Computed values

- F6HfMn (space group Fm-3m, #225): r²SCAN+U cell volume (Z = 4) 556.2 Å³
- NbSbTe4 (space group P-6m2, #187): LDA cell volume 163.2 Å³, number of formula units Z 1
- BaLu2Ta (space group P-6m2, #187): PET-MAD-S 1.6 (machine-learned potential) cell volume 113.1 Å³, number of formula units Z 1
- Ir2MgTa (space group P4/mmm, #123): r2SCAN cell volume (4 atoms) 62.40 Å³